Simulation summary

r2SCAN predicts that SrAl2Si2 in P-3m1 has a density of 2.91 g/cm³, an energy above competing phases of -63 meV/atom, a cohesive energy of 4.02 eV/atom and a states at Fermi level of 0.08 per eV per atom.
a learned potential gives amorphous Si0.85Al0.08Ti0.07Ox a density of 2.222 g/cm³, a number density of 65.194 atoms/nm³ and a mean coordination of the cations of 4.013.
r2SCAN predicts that Zr24Sn7TeO64 in P-43m has a density of 6.41 g/cm³, an energy above competing phases of 62 meV/atom and a cohesive energy of 6.74 eV/atom.
PBEsol predicts that LaPd in Pnma has a density of 8.327 g/cm³, a mean distance to the nearest neighbour of 2.981 Å, a lattice constant b of 4.648 Å, a lattice constant c of 5.724 Å and a mean distance from the La site to its 7 nearest neighbours of 3.079 Å.
r2SCAN gives K2BC3N3 in Fdd2 a density of 1.74 g/cm³, an energy above competing phases of 344 meV/atom and a cohesive energy of 5.31 eV/atom. Measurements on K2BC3N3 (orthorhombic) find a density of 1.749 g/cm³ (150 K, calculated from X-ray cell).
r²SCAN+U gives MoO3 in P4/nmm a density of 4.21 g/cm³ and an energy above competing phases of 27 meV/atom. In the lab, MoO3 (Pnma) shows a density of 4.69 g/cm³ (298 K).
r²SCAN+U predicts that W2O5 in Pba2 has a density of 8.59 g/cm³ and an energy above competing phases of 44 meV/atom.
HSE06+D3 predicts that InBi in P63mc has a density of 7.40 g/cm³ and an energy above competing phases of 83 meV/atom.
r2SCAN predicts that antifluorite Ca2Sn (under uniaxial strain of -2% in the [001] direction) has a density of 3.106 g/cm³, a mean distance to the nearest neighbour of 3.257 Å, a shortest distance from Ca to its first shell of neighbours of 3.257 Å, a longest distance from Ca to its first shell of neighbours of 3.257 Å and a mean transverse strain of 0.366 %. As measured, unstrained Ca2Sn (Pnma) has a density of 3.47 g/cm³ (single crystal, 273 K).
r2SCAN predicts that CaHo2ZrN4 in Fmm2 has a density of 7.72 g/cm³ and an energy above competing phases of 33 meV/atom.
r2SCAN predicts that Zr3P in P42/n has a density of 6.41 g/cm³, an energy above competing phases of -49 meV/atom, a cohesive energy of 6.06 eV/atom and a states at Fermi level of 0.72 per eV per atom.
r²SCAN+U+rVV10 gives V3OF11 in P1 a density of 3.45 g/cm³.
PBEsol gives Sn2Te in Cmcm a density of 7.408 g/cm³, a mean distance to the nearest neighbour of 3.158 Å, a lattice constant a of 3.841 Å, a lattice constant b of 16.06 Å, a lattice constant c of 5.307 Å and a mean distance from the Sn site to its 10 nearest neighbours of 3.347 Å.
r2SCAN gives ilmenite-type CaPbO3 a density of 6.78 g/cm³, an energy above competing phases of -20 meV/atom and a cohesive energy of 4.65 eV/atom.
r2SCAN gives amorphous nickel-boron (60 at.% Ni and 40 at.% B) (remark: a learned potential made the glass) a density of 7.59 g/cm³.
r2SCAN predicts that Fe3CuN in Pm-3m has a density of 7.51 g/cm³.
r2SCAN gives Li3Ba3CaLuHfO9 in C2221 a density of 6.39 g/cm³, an energy above competing phases of 28 meV/atom and a cohesive energy of 5.75 eV/atom.
r2SCAN predicts that Y7C2Sb3 in Cmmm has a density of 5.80 g/cm³.
r2SCAN gives Mg6AuIn3 in P4/mmm a density of 5.23 g/cm³, an energy above competing phases of 56 meV/atom, a cohesive energy of 2.29 eV/atom and a states at Fermi level of 0.39 per eV per atom.
a learned potential gives amorphous Ge9Ga8S46.5Te36.5 a density of 4.089 g/cm³, a number density of 33.453 atoms/nm³ and a mean coordination of 2.435.
r²SCAN+rVV10 predicts that NaGaGeS4 in I-4 has a density of 3.03 g/cm³ and a cohesive energy of 3.76 eV/atom.
r2SCAN gives NbCu2 in I4/mmm a density of 8.905 g/cm³, a mean distance to the nearest neighbour of 2.567 Å, a lattice constant a of 2.717 Å, a lattice constant c of 11.11 Å and a mean distance from the Nb site to its 12 nearest neighbours of 2.748 Å.
r²SCAN+rVV10 gives amorphous S0.68Ge0.16Sb0.1As0.06 (remark: a learned potential made the glass) a density of 2.978 g/cm³, a Young's modulus of 14.005 GPa, a mean coordination of 2.503, a mean bond length of 2.289 Å and a formation energy of -0.187 eV/atom.
r2SCAN predicts that Cu4AgAl5 in P4/mmm (under uniaxial strain of +1.2% in the [110] direction) has a density of 6.032 g/cm³ and a mean distance to the nearest neighbour of 2.593 Å.
r²SCAN+rVV10 predicts that amorphous Si61Y39 oxynitride with 27% N (remark: a learned potential made the glass) has a density of 3.77 g/cm³.
r2SCAN gives Ti4Mn6AlGe in Amm2 a density of 5.90 g/cm³, a cohesive energy of 4.05 eV/atom and a states at Fermi level of 0.80 per eV per atom.
r2SCAN predicts that TaAsP in Cm has a density of 9.349 g/cm³, a mean distance to the nearest neighbour of 2.517 Å, a lattice constant a of 9.127 Å, a lattice constant b of 3.354 Å, a lattice constant c of 7.663 Å and a β of the conventional cell of 119.7 °.
r²SCAN+U predicts that Ti2O3 in C2/c has a density of 4.40 g/cm³. In the lab, Ti2O3 (corundum, R-3c) shows a density of 4486 kg/m³ (calculated density).
r2SCAN gives NbNi2Zn in Fm-3m a density of 8.86 g/cm³, an energy above competing phases of 33 meV/atom and a cohesive energy of 4.53 eV/atom.
r2SCAN gives K2NiPbO4 in P2/m (alternating spin-up and spin-down (010) planes) a density of 6.069 g/cm³ and a mean distance to the nearest neighbour of 2.264 Å.
r2SCAN gives AlTiVO6 in P42nm a density of 4.24 g/cm³.
PBEsol predicts that MnCo2Pb in Fm-3m (+1.5% uniaxial strain along [001]) has a density of 11.63 g/cm³, a mean distance to the nearest neighbour of 2.602 Å, a shortest distance from Co to its first shell of neighbours of 2.602 Å, a longest distance from Co to its first shell of neighbours of 2.602 Å and a mean transverse strain of -0.590 %.